DFT results

BaSi(PO4)2 in C2/m was studied in hybrid DFT (HSE06), where its volume of the conventional unit cell equals 302.6 Å³, its number of atoms in the cell equals 24 and its volume per atom equals 12.61 Å³.

Within r²SCAN+D3(BJ), niobium trisulfide in Cmcm is found to have a volume of the conventional unit cell (16 atoms) of 291.9 Å³.

CdHgBe2Te4 in P3m1 was studied in PET-OMat-S (machine-learned potential), where its volume of the conventional unit cell (8 atoms) equals 234.1 Å³.

tin dioxide in Ama2 was studied in PET-OMAD-S (machine-learned potential), where its volume of the conventional unit cell (Z = 8) equals 532.2 Å³ and its volume per atom equals 22.17 Å³.

Y3Pd4As4 in Immm was studied in PET-OMat-S (machine-learned potential), where its volume of the conventional unit cell (Z = 2) equals 434.7 Å³.

C14H18CuMo4N10O13 in P-1 was studied in r²SCAN+rVV10, where its volume of the conventional unit cell equals 603.6 Å³ and its number of formula units Z equals 1.

Within r²SCAN+rVV10, FeB-type YCu is found to have a volume of the conventional unit cell (8 atoms) of 169.6 Å³ and a volume per atom of 21.20 Å³.

Within DFT (r2SCAN), CoAgRu6 in P2/m is found to have a volume of the conventional unit cell (Z = 1) of 110.3 Å³.

MnCoS2 in R-3m was studied in DFT (PBEsol), where its volume of the conventional unit cell (hexagonal axes, 12 atoms) equals 161.8 Å³ and its volume per atom equals 13.49 Å³.

Within DFT (r2SCAN), BaVO2(PO4) in P21/c is found to have a volume of the conventional unit cell (Z = 4) of 496.8 Å³ and a volume per atom of 13.80 Å³.

MgIr4Si6 in I-42m was studied in DFT (r2SCAN), where its volume of the conventional unit cell (22 atoms) equals 350.7 Å³.

Within DFT (PBEsol), Lu2CuAl3 in Cm is found to have a volume of the conventional unit cell (Z = 2) of 224.2 Å³ and a volume per atom of 18.68 Å³.